## ScCr2S4 [Imma]
HSE results
calculated E_g (one spin channel): 2.30 eV

## Ag2MnAuBr6 [R3]
HSE results
calculated E_g (one spin channel): 3.20 eV

## Y3Mn3S8 [R-3m]
HSE results
calculated E_g (one spin channel): 3.20 eV

## VWO4 [Pbcn]
HSE results
calculated E_g (one spin channel): 4.38 eV

## CaEuV2O8 [I-4m2]
HSE results
calculated E_g (one spin channel): 5.03 eV

## Li2PaCoH8 [P2/m]
HSE results
calculated E_g (one spin channel): 3.53 eV

## Ca2FeO4 [I41/acd]
HSE results
calculated E_g (one spin channel): 2.26 eV

## CaY(BO3)2 [R-3]
HSE results
calculated E_g (one spin channel): 7.68 eV

## Cs3Be2F8 [R-3m]
HSE results
calculated E_g (one spin channel): 9.87 eV

## Na4Mn3CrSe8 [R-3m]
HSE results
calculated E_g (one spin channel): 2.78 eV

## Sr3Ca5Co4Fe4O24 [P1]
HSE results
calculated E_g (one spin channel): 1.93 eV

## Ba2BiMnSe5 [Cmc21]
HSE results
calculated E_g (one spin channel): 2.32 eV

## SrCrN3 [P21/m]
HSE results
calculated E_g (one spin channel): 1.58 eV

## Sr8CoFe7O24 [Pm-3m]
HSE results
calculated E_g (one spin channel): 1.44 eV

## SrCa5Mn4Ga2O16 [Pm]
HSE results
calculated E_g (one spin channel): 4.22 eV

## Sr3Mn2CmO8 [Amm2]
HSE results
calculated E_g (one spin channel): 4.10 eV